Computed values

Task: estimate the GGA-PBEsol result for Cr$_7$Sn (Pm$\bar{3}$, #200).
Answer: reflectance at 589 nm 65.26 %, refractive index at 589 nm 3.767, refractive index at 193 nm 1.129 and extinction coefficient at 193 nm 2.138

Q: What does r2SCAN meta-GGA give for Y$_3$Ga$_3$Al (C2/m, #12)?
A: The elastic constant (C44) is 72.8 GPa, the elastic constant (C55) is 49.5 GPa, the elastic constant (C66) is 58.7 GPa, the elastic constant (C15) is -2.9 GPa, the elastic constant (C25) is 2.1 GPa and the elastic constant (C35) is 2.4 GPa.

Q: What does r²SCAN+rVV10 with HSE06 band edges give for R32 Ga$_7$Te$_{10}$(01$\bar{1}$2) on a F$\bar{4}$3m ZnSe(110) substrate?
A: The valence offset (film less substrate) is 0.826 eV and the conduction offset (film less substrate) is -0.0285 eV.

Task: estimate the vdW-DF-cx result for GeTcS$_3$ (P2$_1$/c, #14).
Answer: net moment 0.00 μB/atom